ScTiP2 (R-3m), on the lattice of ScHfP2 / MACE-MPA-0 (machine-learned potential) / G_H 68.42 GPa / E_VRH 155.6 GPa / elastic stiffness c11 153.0 GPa / elastic stiffness c12 19.66 GPa / elastic stiffness c13 35.18 GPa / elastic stiffness c33 157.9 GPa